Calculated properties

When TaHfCu₆Te₇I (space group Cm) is calculated with derived from AMSET without the carriers' screening of phonons (r2SCAN's bands fitted to HSE06's, with spin-orbit coupling), and from the phonons' Boltzmann equation (r2SCAN+rVV10), the ZT at optimal n-type doping (T = 300 K, calculated κL) is 0.21. We ran derived from AMSET without the carriers' screening of phonons (r2SCAN's bands fitted to HSE06's, with spin-orbit coupling), and from the phonons' Boltzmann equation (r2SCAN) on CaGeTe2 (space group Pm) and found that its ZT at optimal n-type doping (T = 300 K, calculated κL) is 0.0565.